Crystal; Symmetry; Case; Functional; Remark; Result; lab value
Sc2SnSe4; Fd-3m; -; r²SCAN+rVV10; -; "E_hull 103 meV/atom; cohesive energy per atom 4.69 eV atom⁻¹; mass density 4.57 g/cm³; DFT+SOC formation energy -1.441 eV atom⁻¹"; -
C11H9AgCl4N2O2; P2_1; -; HSE06; -; theoretical bandgap energy 3.53 eV; -
Cr2MnNi9; P4/mmm; -; r²SCAN; -; "unscreened Drude ħω_p 3.86 eV; lowest principal unscreened plasma frequency 3.60 eV; lowest plasmon energy ħω_pl 11.76 eV; fraction of incident sunlight absorbed by an opaque specimen 35 %; VLT (10 nm film) 12 %; spectral width of the hyperbolic regime 0.00 eV"; -
CoNbF6; P-1; -; r²SCAN+U; -; "mass density 4.28 g/cm³; signed distance to the hull of all other phases (positive above) 56 meV/atom"; -
Ca6ZnIn5; Cmmm; -; r²SCAN; metallic, and in good metals electrons carry most of the heat; "B/G ratio 1.63; longitudinal sound velocity v_L 3.95 km/s; transverse elastic wave velocity v_t 2.30 km/s; average speed of sound 2.55 km/s; Debye temp. 251 K; minimum lattice thermal conductivity 0.52 W/(m K)"; -
Sc(BH4)3; Fm-3c; -; r²SCAN+SOC; -; "SOC-induced split-off energy of the valence band 0.006 eV; spin splitting ΔE_VB 0.00 meV; α (VB spin splitting) 0.00 eV Å; split-off gap in the conduction band 0.014 eV; spin splitting of the conduction band 0.00 meV"; -
MnPd3Ga2; P4/mmm; -; r²SCAN; -; "4p-projected electron count per Ga site in the occupied bands 2.2; Ga 4p-band center vs. E_F (occupied states) -4.32 eV"; -
Y2NiZn7; P-4m2; -; r²SCAN; -; cell volume per atom 17.2 A^3/atom; -
HfTi3Pd12; P4/mmm; -; r²SCAN; -; "absorption cross section per unit volume of a small sphere in water from 400 to 700 nm 8.0 μm²/μm³; absorption cross section per unit volume of a small sphere in water from 700 to 1350 nm 1.8 μm²/μm³"; -
CaCoN; P42/mmc; double counting: fixed, bands: r2scan, kelvin: 600; r²SCAN+DMFT at 600 K with a fixed double counting, paramagnetic; -; "DMFT gap in the paramagnetic phase 0.0 eV; largest long-lived local moment along one axis in paramagnetic DMFT 1.06 μ_B; largest unscreened (instantaneous) local moment along one axis within DMFT 1.64 μ_B"; -
SiGe; P-6m2; (0001) plane strained biaxially by +0.5%; GLLB-SC; -; theoretical bandgap energy 0.68 eV; Si0.5Ge0.5 (alloy, amorphous): optical gap = 1.45 eV (film, hydrogenated a-Si,Ge:H, about 50 at.% Ge, glow discharge, Tauc plot)
Mo6Fe3NiN2; P2_1; -; r²SCAN; -; "mean atoms-in-molecules (AIM) charge on Mo 0.64 e; mean atoms-in-molecules (AIM) charge on Fe -0.07 e; mean atoms-in-molecules (AIM) charge on Ni -0.56 e; mean atoms-in-molecules (AIM) charge on N -1.55 e"; -
Ag3Zn2In; Pmmn; -; r²SCAN; -; "5p-projected electron count per In site in the occupied bands 3.1; In 5p-band center vs. E_F (occupied states) -3.46 eV"; -
CoNiSnSb; Pmma; -; SevenNet-0 (machine-learned potential); -; bulk elastic modulus 123 GPa; -
KPrGeSe4; P21; -; r²SCAN+rVV10 and r²SCAN; signs depend on the cell's orientation; "piezoelectric constant e34 0.03 C m⁻²; piezoelectric constant e36 -0.03 C m⁻²"; -
TlHgScBr6; P312; -; r²SCAN+rVV10; -; electron band mass 1.20 m₀; -